YZrTaN3 (#11) | r2SCAN meta-GGA | plasma frequency 2.78 eV | rms Fermi velocity 3.79 ×10⁵ m/s | resistivity times mean free path 24.9 ×10⁻¹⁶ Ω m² | lowest plasma frequency 2.09 eV | highest plasma frequency 3.48 eV | resistivity times mean free path along best axis 16.4 ×10⁻¹⁶ Ω m²
LaPd2Al (P63/mmc) | r2SCAN meta-GGA | plasma frequency 4.78 eV | rms Fermi velocity 5.95 ×10⁵ m/s | resistivity times mean free path 13.5 ×10⁻¹⁶ Ω m² | lowest plasma frequency 3.59 eV | highest plasma frequency 5.28 eV | resistivity times mean free path along best axis 11.7 ×10⁻¹⁶ Ω m²
Mg2Co5GeB2 (P4/mbm) | r2SCAN meta-GGA | plasma frequency 2.56 eV | rms Fermi velocity 3.10 ×10⁵ m/s | resistivity times mean free path 26.1 ×10⁻¹⁶ Ω m² | lowest plasma frequency 2.06 eV | highest plasma frequency 3.33 eV | resistivity times mean free path along best axis 15.6 ×10⁻¹⁶ Ω m²
SrMgZn10 (#47) | r2SCAN meta-GGA | plasma frequency 5.67 eV | rms Fermi velocity 8.78 ×10⁵ m/s | resistivity times mean free path 14.4 ×10⁻¹⁶ Ω m² | lowest plasma frequency 5.10 eV | highest plasma frequency 6.63 eV | resistivity times mean free path along best axis 11.9 ×10⁻¹⁶ Ω m²